1. Tl1 Zr1 (P4/mmm, no. 123): DFT (r2SCAN) resistivity times mean free path along worst axis 19.0 ×10⁻¹⁶ Ω m²
2. Fe2 Nb1 Ta3 (P4/mmm, no. 123): DFT (r2SCAN) resistivity times mean free path along worst axis 47.9 ×10⁻¹⁶ Ω m²
3. Cu5 Mn1 Zn8 (C2, no. 5): DFT (r2SCAN) resistivity times mean free path along worst axis 17.0 ×10⁻¹⁶ Ω m², spin polarisation of current 17 %
4. Sc1 Se4 Y2 (Imma, no. 74): r²SCAN+rVV10 resistivity times mean free path along worst axis 32.4 ×10⁻¹⁶ Ω m²